Within EV93, AgTe2O5 [#15] (-0.8% biaxial strain parallel to (001)) is found to have a density of states within about 0.4 eV of the Fermi level of 0.249 states/eV per atom.
RuCoNi2Si8 [#166] (external pressure of 9 GPa) was studied in DFT (r2SCAN), where its density of states within about 0.4 eV of the Fermi level equals 0.228 states/eV per atom.
Ta-site Sc (site 1 of 2) in TiTaC [#160] (substituted fraction x = 1/8) was studied in r2SCAN+SOC, where its density of states within about 0.4 eV of the Fermi level equals 0.576 states/eV per atom.
Within DFT (r2SCAN), Ti4CuAgAl6 [#12] is found to have a density of states within about 0.4 eV of the Fermi level of 0.484 states/eV per atom, a highest zone-centre vibration of the computed cell of 369.9 cm⁻¹ and an energy of mixing from Ti2AgAl3 and Ti2CuAl3 in the Cmmm structure of 5.633 meV/atom.
CaAu5 [#216] was studied in hybrid DFT (HSE06), where its density of states within about 0.4 eV of the Fermi level equals 0.291 states/eV per atom.
Within DFT (LDA), the neutral C vacancy in HfZrCGe [#187] (32 atoms per supercell) is found to have a density of states within about 0.4 eV of the Fermi level of 0.448 states/eV per atom.
Within hybrid DFT (HSE06), SrNiGe3 [#107] is found to have a density of states within about 0.4 eV of the Fermi level of 0.274 states/eV per atom.
Within r2SCAN+rVV10, a neutral Si vacancy (site 2 of 2) in Zr2NiSi3 [Fmmm] (24-atom cell) is found to have a density of states within about 0.4 eV of the Fermi level of 0.422 states/eV per atom.
Within DFT (PBEsol), LaPt12B6 [R-3m] is found to have a density of states within about 0.4 eV of the Fermi level of 0.390 states/eV per atom, a shear modulus (Hill average) of 59.84 GPa, a Young's modulus (Hill average) of 159.9 GPa, an elastic constant C11 of 218.1 GPa, an elastic constant C12 of 118.7 GPa and an elastic constant C13 of 128.1 GPa.
Within mBEEF, NbWC2 [Pmm2] (1 + 1 superlattice) is found to have a density of states within about 0.4 eV of the Fermi level of 0.556 states/eV per atom.
Cu4Ag3In3Sn2 [#160] (lattice parameters set to Au4Ag3In3Sn2 values) was studied in DFT (PBEsol), where its density of states within about 0.4 eV of the Fermi level equals 0.375 states/eV per atom.
Rh15Ir2Pt19 [P-1] (far pair) was studied in DFT (LDA), where its density of states within about 0.4 eV of the Fermi level equals 1.558 states/eV per atom.
LuScCu2Si2 [#187] (superlattice with a 2 + 2 repeat) was studied in optB88-vdW, where its density of states within about 0.4 eV of the Fermi level equals 0.415 states/eV per atom.
Sn2S3 [C2/m] was studied in r2SCAN-L, where its density of states within about 0.4 eV of the Fermi level equals 0.344 states/eV per atom.
Within AM05, SrInN [#129] is found to have a density of states within about 0.4 eV of the Fermi level of 0.168 states/eV per atom.
Ba2Ir3O8 [#12] was studied in SG4, where its density of states within about 0.4 eV of the Fermi level equals 0.469 states/eV per atom.
Within DFT (PBEsol), Mn-site Sn in L12 Mn3Ge (substituted fraction x = 1/24) is found to have a density of states within about 0.4 eV of the Fermi level of 1.045 states/eV per atom, a spin polarisation near the Fermi level of 30.44 % and a largest spin moment on one atom of 2.061 μB.
TaNbO4 [#31] was studied in DFT (r2SCAN), where its density of states within about 0.4 eV of the Fermi level equals 0.416 states/eV per atom.
Within GFN1-xTB (tight binding), Ag3CuBr8 [#166] (external pressure of 1 GPa) is found to have a density of states within about 0.4 eV of the Fermi level of 0.741 states/eV per atom.
RuTi2 [#139] was studied in DFT (LDA), where its density of states within about 0.4 eV of the Fermi level equals 1.038 states/eV per atom.
The neutral Al vacancy (5-fold site) in SrMgAgAl2 [#44] (25 atoms per supercell) was studied in hybrid DFT (HSE06), where its density of states within about 0.4 eV of the Fermi level equals 0.440 states/eV per atom.
Within hybrid DFT (HSE06), Ta3V7FeAl [P3m1] is found to have a density of states within about 0.4 eV of the Fermi level of 0.716 states/eV per atom.
HfMoGe [Pnma] (+3% biaxial strain in the (100) plane) was studied in WC, where its density of states within about 0.4 eV of the Fermi level equals 0.503 states/eV per atom.
RuZr5N5 [C2/m] was studied in DFT (PBEsol), where its density of states within about 0.4 eV of the Fermi level equals 0.544 states/eV per atom.